r²SCAN gives Sr2Mn4GeP3 (space group P4/mmm, #123) a unit-cell volume of 396.6 Å³ and a number of formula units Z of 2. GGA-PBEsol predicts that Nb6AlIn intermetallic (space group Pm-3, #200) has a unit-cell volume of 140.4 Å³ and a number of formula units Z of 1. r²SCAN gives Sr2ZnO2ClBr (space group I4mm, #107) a unit-cell volume of 268.1 Å³ and a number of formula units Z of 2. r2SCAN+rVV10 predicts that PtIn2Bi2Se2 (platinum indium bismuth selenide) (space group C2/m, #12) has a unit-cell volume of 371.0 Å³, a number of atoms in the cell of 14 and a volume per atom of 26.50 Å³. r²SCAN predicts that cuprous sulfide (space group C2/c, #15) has a unit-cell volume (12 atoms) of 195.2 Å³. r²SCAN gives YZnGa3 intermetallic (space group C2, #5) a unit-cell volume of 184.2 Å³ and a number of atoms in the cell of 10. GGA-PBEsol gives Nb3W intermetallic (space group Fm-3m, #225) a unit-cell volume (Z = 4) of 270.1 Å³ and a volume per atom of 16.88 Å³. PET-OMat-S (machine-learned potential) gives MgHgAsBr (space group R3m, #160) a unit-cell volume (hexagonal axes) of 381.0 Å³ and a number of atoms in the cell of 12. r2SCAN+D4 gives N2IBrCl2 (space group P-1, #2) a unit-cell volume of 359.8 Å³ and a number of atoms in the cell of 12. PET-OMAD-S (machine-learned potential) predicts that scandium monogermanide (space group Cmcm, #63) has a unit-cell volume (8 atoms) of 148.4 Å³ and a volume per atom of 18.55 Å³. r²SCAN predicts that SrPbSSe (space group R3m, #160) has a unit-cell volume (hexagonal axes, 12 atoms) of 345.9 Å³. GGA-PBEsol predicts that Sc6InGaAl4N12 (space group P-1, #2) has a unit-cell volume of 245.6 Å³, a number of formula units Z of 1 and a volume per atom of 10.23 Å³.